DFT results

We ran DFT (r2SCAN) on CdSnF6 (R-3) and found that its conduction-band effective mass is 0.54 m_e. When Mg2In2Te5 (P-3m1) is calculated with r2SCAN+rVV10, the ∂Eg/∂p is 82.7 meV/GPa, the computed dE_g/d ln V is -2.44 eV and the B is 29.5 GPa. When Sc2HfS4 (Cmmm) is calculated with DFT (r2SCAN), the volume per atom is 19.7 Å³/atom. We ran r2SCAN-L on MoS2 (R-3m) (remark: doubtful: it includes the strain energy of another functional's geometry) and found that its formation energy from the elements is -0.71 eV/atom. In experiments on MoS2 (P63/mmc), the formation enthalpy is -275.31 kJ/mol, or -0.95112 eV/atom (298 K). We ran DFT (r2SCAN) on LuCuO3 (Pnma) (T = 600 K) and found that its a-axis lattice thermal conductivity is 2.5 W/m·K, its κL along b is 5.3 W/m·K and its lattice part of the thermal conductivity along c is 3.2 W/m·K. We ran r2SCAN+rVV10 on Cs3TlCe2S6 (C2/m) and found that its energy spacing of the two uppermost valence bands is 0.61 eV. We ran DFT (r2SCAN) on In4P3As (R-3m) and found that its volume per atom is 21.3 Å³/atom. We ran DFT (r2SCAN) on CuAuTe (Pnma) and found that its ρ is 10.29 g/cm³, its energy relative to the most stable decomposition products is 121 meV atom⁻¹, its crystal binding energy relative to isolated atoms is 3.16 eV/atom and its N(EF) is 0.13 per eV per atom. When anti-CdCl2-type Y2C (-1.5% (10-10) biaxial strain) is calculated with WC, the computed band gap is 0.00 eV. Measurements on unstrained Y2C (R-3m) find a band gap of 0 eV (metallic, no gap). We ran SG4 on Co2TaSi2 (I4/mmm) (+2.4% (100) biaxial strain) and found that its computed band gap is 0.00 eV. When Zr2Cr3Si5 (Fmmm) is calculated with DFT (r2SCAN), the max. atomic moment is 2.04 μB, the net magnetization is 0.27 T, the unsigned degree of spin polarisation at EF is 10 % and the energy of the lowest non-ferromagnetic order relative to the ferromagnetic state is -104 meV per magnetic atom. We ran evGW0@r2SCAN on Ag3AuHg2O8 (P-1) and found that its computed band gap is 1.83 eV.